r2SCAN+rVV10 predicts that Ca$_2$ZrGeO$_6$ (space group Amm2) has a cell volume (20 atoms) of 253.5 Å³ and a volume per atom of 12.67 Å³.
PBE gives BaFe$_2$HfO$_6$ (space group P4/mmm) a unit cell volume of 111.1 Å³ and a number of atoms in the cell of 10.
GFN1-xTB (tight binding) predicts that InGa$_2$P$_3$ (space group R3) has a unit cell volume (hexagonal axes) of 843.7 Å³ and a number of formula units Z of 6.
vdW-DF-cx gives CaLaIrCo (space group Amm2) a volume of the unit cell (Z = 2) of 181.6 Å³.